Within DFT (r2SCAN), Ca2CePuN4 (P2/m) is found to have an effective valence band density of states (300 K) of 1.5e+19 cm⁻³, a splitting between the top valence band and the next same-spin band of 0.14 eV and an energy offset to the valence-band maximum of the other spin channel of 0.93 eV.

C6H5Cl3KNO5Ru (P-1) was studied in r²SCAN+rVV10, where its effective valence band density of states (300 K) equals 9.3e+20 cm⁻³ and its energy separation between the two highest valence bands equals 0.00 eV.

Within r²SCAN+rVV10, triclinic RbNaNp2Br8 (rubidium sodium neptunium bromide) (P-1) is found to have an effective valence band density of states (300 K) of 1.7e+20 cm⁻³, a splitting between the top valence band and the next same-spin band of 0.03 eV and an energy offset to the valence-band maximum of the other spin channel of 1.85 eV.

tavorite-type vanadium fluorophosphate was studied in r²SCAN+U, where its effective valence band density of states (300 K) equals 2.7e+21 cm⁻³, its splitting between the top valence band and the next same-spin band equals 0.00 eV and its energy offset to the valence-band maximum of the other spin channel equals 0.86 eV.